r2SCAN+U predicts that Cs<sub>2</sub>PuO<sub>4</sub> (#139) has a unit cell volume of 286.9 Å³, a number of formula units Z of 2 and a volume per atom of 20.49 Å³.
DFT-r2SCAN gives Ga<sub>3</sub>AlP<sub>4</sub> (#121) a cell volume V of 325.4 Å³ and a number of atoms in the cell of 16.
DFT-r2SCAN gives Sc3TlB (Pm-3m) a unit cell volume of 102.0 Å³, a number of atoms in the cell of 5 and a volume per atom of 20.40 Å³.
r2SCAN+SOC gives BaAgCuSeS (#12) a volume of the conventional unit cell (20 atoms) of 466.3 Å³.
AM05 predicts that Au<sub>3</sub>Sb<sub>2</sub>Sn (#65) has a cell volume V (12 atoms) of 264.2 Å³.
PBE0 gives CsNO3 (P31) a unit cell volume (45 atoms) of 831.1 Å³ and a volume per atom of 18.47 Å³.
DFT-PBE predicts that CrCoAs (#189) has a cell volume V (9 atoms) of 116.6 Å³.
DFT-r2SCAN gives HfZrGe<sub>2</sub>O<sub>8</sub> (#119) a unit cell volume of 280.6 Å³ and a number of atoms in the cell of 24.
PET-MAD-S 1.6 (machine-learned potential) gives Cs<sub>3</sub>Ag<sub>2</sub>Cl<sub>3</sub>IBr (#119) a cell volume (20 atoms) of 785.3 Å³.
r2SCAN+rVV10 gives TaCr<sub>2</sub>AlC<sub>2</sub> (#194) a unit cell volume of 140.7 Å³ and a number of formula units Z of 2.
DFT-r2SCAN gives Os (osmium) (#194) a unit cell volume (2 atoms) of 28.02 Å³.
DFT-PBEsol gives FeCo4Ga3 (Pmmm) a unit cell volume (Z = 1) of 92.02 Å³.
rVV10 gives orthorhombic arsenic a volume of the conventional unit cell of 197.5 Å³, a number of atoms in the cell of 8 and a volume per atom of 24.69 Å³.
DFT (LDA) predicts that BaSiCl6 (Fm-3m) has a unit cell volume of 1083 Å³ and a number of atoms in the cell of 32.
DFT-r2SCAN gives Y<sub>3</sub>Ru<sub>2</sub>Ag (#123) a unit cell volume of 126.1 Å³ and a number of atoms in the cell of 6.
r2SCAN+D3(BJ) gives CH<sub>2</sub>P<sub>4</sub> (#1) a unit-cell volume of 133.7 Å³, a number of formula units Z of 1 and a volume per atom of 19.09 Å³.